1. HFeO2 in Cmcm: LDA unit cell volume 117.0 Å³, number of atoms in the cell 16, volume per atom 7.310 Å³
2. hexagonal YNiAl in P6̄2m: rev-vdW-DF2 unit cell volume 161.7 Å³, number of formula units Z 3
3. monoclinic BaAs₂O₆ in C2/c: GGA-PBEsol unit cell volume (36 atoms) 506.8 Å³, volume per atom 14.08 Å³
4. cubic AlN (aluminum nitride) in Fm3̄m: PET-OMat-S+D3(BJ) (machine-learned potential) unit cell volume 65.32 Å³, number of atoms in the cell 8, volume per atom 8.165 Å³
5. monoclinic LiMo₂O₄ in C2/c: r²SCAN+U unit cell volume (Z = 4) 333.2 Å³
6. Mo3S3Se2Te in P3m1: r²SCAN+D3(BJ) unit cell volume 178.1 Å³, number of atoms in the cell 9
7. cubic Ba₂FeWO₆ in Fm3̄m: AM05 unit cell volume (Z = 4) 524.0 Å³, volume per atom 13.10 Å³
8. CuNiZn2 in P4/mmm: r²SCAN+rVV10 unit cell volume (Z = 1) 47.36 Å³, volume per atom 11.84 Å³